{"compound": "TiTaMnRu", "space_group": "P4mm", "method": "r2SCAN meta-GGA", "energy above the convex hull [meV/atom]": 41, "atomisation energy per atom [eV per atom]": 5.99, "electronic DOS g(E_F) [per eV per atom]": 0.21, "bare Sommerfeld coefficient [mJ/(mol K²)]": 1.96, "ρ [g/cm³]": 11.15, "DFT+SOC formation energy [eV per atom]": -0.449}
{"compound": "tellurium(IV) oxide (TeO2)", "space_group": "C2", "method": "r2SCAN meta-GGA", "isochoric molar heat capacity at 50 K [J/(mol K)]": 14.4, "isochoric molar heat capacity at 100 K [J/(mol K)]": 29.7, "isochoric molar heat capacity at 200 K [J/(mol K)]": 48.3, "isochoric molar heat capacity at 298 K [J/(mol K)]": 58.2, "isochoric molar heat capacity at 600 K [J/(mol K)]": 69.3, "isochoric molar heat capacity at 1000 K [J/(mol K)]": 72.9, "experiment": "TeO2 (P41212): heat capacity 63.9 J/(mol K) (298 K)"}
{"compound": "beryllium sulphide (BeS)", "space_group": "R3m", "method": "r2SCAN meta-GGA", "phonon contribution to the entropy (T = 50 K) [J/(mol K)]": 0.8, "phonon contribution to the entropy (T = 100 K) [J/(mol K)]": 4.8, "phonon contribution to the entropy (T = 200 K) [J/(mol K)]": 17.4, "phonon contribution to the entropy (T = 298 K) [J/(mol K)]": 30.0, "phonon contribution to the entropy (T = 600 K) [J/(mol K)]": 59.0, "phonon contribution to the entropy (T = 1000 K) [J/(mol K)]": 83.0, "experiment": "BeS (F-43m): standard entropy 34 J/(mol K) (298 K)"}
{"compound": "Sr2NiRh3", "space_group": "R-3m", "method": "r2SCAN meta-GGA", "energy above the convex hull [meV/atom]": 10, "atomisation energy per atom [eV per atom]": 4.31, "electronic DOS g(E_F) [per eV per atom]": 0.84, "bare Sommerfeld coefficient [mJ/(mol K²)]": 11.82, "ρ [g/cm³]": 8.17}
{"compound": "YZrNi8B2", "space_group": "P6/mmm", "method": "r2SCAN meta-GGA", "energy above the convex hull [meV/atom]": 17, "atomisation energy per atom [eV per atom]": 5.40, "electronic DOS g(E_F) [per eV per atom]": 0.50, "bare Sommerfeld coefficient [mJ/(mol K²)]": 14.2, "ρ [g/cm³]": 7.86}
{"compound": "RuWMoO8", "space_group": "Cm", "system": "-1.5% biaxial strain in the (100) plane", "method": "PBEsol+DMFT", "electronic heat capacity coefficient [mJ/(mol K²)]": 9.03}
{"compound": "Sc8Ni2Au", "space_group": "C2/m", "method": "r2SCAN meta-GGA", "energy above the convex hull [meV/atom]": 97, "atomisation energy per atom [eV per atom]": 4.37, "electronic DOS g(E_F) [per eV per atom]": 0.77, "bare Sommerfeld coefficient [mJ/(mol K²)]": 19.9, "ρ [g/cm³]": 4.89, "DFT+SOC formation energy [eV per atom]": -0.293}
{"compound": "2H-vanadium(IV) sulfide (VS2)", "method": "PBEsol+DMFT", "electronic heat capacity coefficient [mJ/(mol K²)]": 12.003}
{"compound": "GaAl3O6", "space_group": "R-3", "method": "r2SCAN meta-GGA", "phonon contribution to the entropy (T = 50 K) [J/(mol K)]": 2, "phonon contribution to the entropy (T = 100 K) [J/(mol K)]": 14, "phonon contribution to the entropy (T = 200 K) [J/(mol K)]": 62, "phonon contribution to the entropy (T = 298 K) [J/(mol K)]": 117, "phonon contribution to the entropy (T = 600 K) [J/(mol K)]": 255, "phonon contribution to the entropy (T = 1000 K) [J/(mol K)]": 373}
{"compound": "PdNiIn2", "space_group": "Fm-3m", "method": "PBEsol+DMFT", "electronic heat capacity coefficient [mJ/(mol K²)]": 4.264}
{"compound": "Ta3NbRe2", "space_group": "P4/mmm", "method": "PBEsol+DMFT", "electronic heat capacity coefficient [mJ/(mol K²)]": 5.814}
{"compound": "Ti5S2Se4Te4", "space_group": "P3m1", "method": "PBEsol+DMFT", "electronic heat capacity coefficient [mJ/(mol K²)]": 15.52}
{"compound": "Y13Co2", "space_group": "C2/m", "system": "double counting: fixed, bands: r2scan, kelvin: 600", "method": "r²SCAN+DMFT at 600 K with a fixed double counting", "magnetic-ion contribution to the states at the poorer edge of the DMFT gap (0 if there is no gap or a wide band sets it) [%]": 0.00, "electronic heat capacity coefficient by DMFT [mJ/(mol K²)]": 53.1}
{"compound": "BiSbP", "space_group": "P-1", "method": "r²SCAN+rVV10", "energy above the convex hull [meV/atom]": 93, "atomisation energy per atom [eV per atom]": 2.88, "electronic DOS g(E_F) [per eV per atom]": 0.17, "bare Sommerfeld coefficient [mJ/(mol K²)]": 1.23, "ρ [g/cm³]": 6.97, "DFT+SOC formation energy [eV per atom]": 0.100}
{"compound": "Mn3B4", "space_group": "Immm", "method": "r²SCAN, quasi-harmonic to first order, at constant pressure, with the electrons' part, if any", "constant-pressure heat capacity C_p at 300 K computed with the r2SCAN functional [J/(mol K)]": 121.1}
{"compound": "Ti4MnGaAl2", "space_group": "P4/mmm", "system": "double counting: fixed, bands: r2scan, kelvin: 600", "method": "r²SCAN+DMFT at 600 K with a fixed double counting", "magnetic-ion contribution to the states at the poorer edge of the DMFT gap (0 if there is no gap or a wide band sets it) [%]": 0.00, "electronic heat capacity coefficient by DMFT [mJ/(mol K²)]": 50.4}